We ran HSE06 on cubic calcium fluoride and found that its median energy of the optical transitions is 15.64 eV. We ran G0W0+BSE on In2PbZrO6 (R3, no. 146) and found that its median energy of the optical transitions is 6.531 eV. When KInF2Cl2 (P4/mmm, no. 123) is calculated with mBJ, the median energy of the optical transitions is 13.00 eV. When In3Al2P3Sb2 (Imm2, no. 44) (in the unit cell of In3Al2As3Sb2) is calculated with PBEsol, the median energy of the optical transitions is 3.384 eV. When Na2AlH5 (P4/mmm, no. 123) (under biaxial strain of +3.6% in the (110) plane, other dimensions fixed) is calculated with HSE06+BSE, the median energy of the optical transitions is 5.264 eV.